Computed values

## K3LiCr2O8 (P-3m1), ion: K, by: vacancy, directions: 3
a learned potential (on structures that it relaxed and DFT didn't) results
E$_{m}$(V_K) for 3D percolation (MLIP): 1.19 eV